## SrCo3B2 (P6/mmm)
r²SCAN results
absolute value of eQV_zz/h at the cobalt nucleus: 28.2 MHz
maximum cobalt nuclear quadrupole resonance (NQR) frequency: 6.03 MHz
EFG Vzz (B): 0.26 ×10²¹ V/m²
boron electric field gradient (EFG) asymmetry parameter: 0.00
absolute value of eQV_zz/h at the boron nucleus: 0.256 MHz
maximum boron nuclear quadrupole resonance (NQR) frequency: 0.128 MHz

## Li4CoH6 (P4/mnc)
r²SCAN results
absolute value of eQV_zz/h at the cobalt nucleus: 4.91 MHz
maximum cobalt nuclear quadrupole resonance (NQR) frequency: 1.05 MHz

## CoAl2 (I4/mmm)
r²SCAN results
absolute value of eQV_zz/h at the aluminum nucleus: 2.72 MHz
maximum aluminum nuclear quadrupole resonance (NQR) frequency: 0.817 MHz

## CaCrP2O7 (P-1)
r2SCAN+U results
absolute value of eQV_zz/h at the chromium nucleus: 15.2 MHz
maximum chromium nuclear quadrupole resonance (NQR) frequency: 7.61 MHz

## Sc5Mg2Ni2Cu (P4/mbm)
r²SCAN results
absolute value of eQV_zz/h at the nickel nucleus: 18.9 MHz
maximum nickel nuclear quadrupole resonance (NQR) frequency: 10.8 MHz
EFG Vzz (Cu): 0.78 ×10²¹ V/m²
copper electric field gradient (EFG) asymmetry parameter: 0.00
absolute value of eQV_zz/h at the copper nucleus: 4.14 MHz
maximum copper nuclear quadrupole resonance (NQR) frequency: 2.07 MHz

## TiMnGe (Pnma)
r²SCAN results
absolute value of eQV_zz/h at the manganese nucleus: 14.9 MHz
maximum manganese nuclear quadrupole resonance (NQR) frequency: 4.20 MHz
EFG Vzz (Ge): -2.47 ×10²¹ V/m²
germanium electric field gradient (EFG) asymmetry parameter: 0.35
absolute value of eQV_zz/h at the germanium nucleus: 11.7 MHz
maximum germanium nuclear quadrupole resonance (NQR) frequency: 1.93 MHz

## MgZn (Pnma)
r²SCAN results
absolute value of eQV_zz/h at the zinc nucleus: 11.6 MHz
maximum zinc nuclear quadrupole resonance (NQR) frequency: 3.40 MHz

## Cs2MgZn3F12 (R-3m)
r²SCAN results
absolute value of eQV_zz/h at the magnesium nucleus: 1.64 MHz
maximum magnesium nuclear quadrupole resonance (NQR) frequency: 0.493 MHz
EFG Vzz (Zn): -0.67 ×10²¹ V/m²
zinc electric field gradient (EFG) asymmetry parameter: 0.28
absolute value of eQV_zz/h at the zinc nucleus: 1.97 MHz
maximum zinc nuclear quadrupole resonance (NQR) frequency: 0.583 MHz

## LaPtGa2Al (Imm2)
r²SCAN results
absolute value of eQV_zz/h at the aluminum nucleus: 11.4 MHz
maximum aluminum nuclear quadrupole resonance (NQR) frequency: 3.42 MHz

## CaBiS2F (P4/nmm)
r2SCAN+rVV10 results
absolute value of eQV_zz/h at the bismuth nucleus: 538 MHz
maximum bismuth nuclear quadrupole resonance (NQR) frequency: 89.7 MHz
EFG Vzz (F): 0.05 ×10²¹ V/m²
fluorine electric field gradient (EFG) asymmetry parameter: 0.00

## LaAsO (P2_1/m)
r²SCAN results
absolute value of eQV_zz/h at the arsenic nucleus: 189 MHz
maximum arsenic nuclear quadrupole resonance (NQR) frequency: 109 MHz
EFG Vzz (O): 0.45 ×10²¹ V/m²
oxygen electric field gradient (EFG) asymmetry parameter: 0.45
absolute value of eQV_zz/h at the oxygen nucleus: 0.276 MHz
maximum oxygen nuclear quadrupole resonance (NQR) frequency: 0.080 MHz

## TlAgRe2O8 (C2/m)
r2SCAN+rVV10 results
absolute value of eQV_zz/h at the rhenium nucleus: 386 MHz
maximum rhenium nuclear quadrupole resonance (NQR) frequency: 114 MHz

## LaScNi2 (Amm2)
r²SCAN results
absolute value of eQV_zz/h at the scandium nucleus: 8.69 MHz
maximum scandium nuclear quadrupole resonance (NQR) frequency: 1.81 MHz

## NH4CoPO4·H2O (Pmn21)
r2SCAN+U+rVV10 results
absolute value of eQV_zz/h at the cobalt nucleus: 103 MHz
maximum cobalt nuclear quadrupole resonance (NQR) frequency: 21.7 MHz
EFG Vzz (P): -1.68 ×10²¹ V/m²
phosphorus electric field gradient (EFG) asymmetry parameter: 0.83

## CrH2Cl6 (C2/c)
r2SCAN+U+rVV10 results
absolute value of eQV_zz/h at the hydrogen nucleus: 0.154 MHz
maximum hydrogen nuclear quadrupole resonance (NQR) frequency: 0.116 MHz

## Ba2CaFeV2F14 (C2/c)
r2SCAN+U results
absolute value of eQV_zz/h at the vanadium nucleus: 9.69 MHz
maximum vanadium nuclear quadrupole resonance (NQR) frequency: 2.01 MHz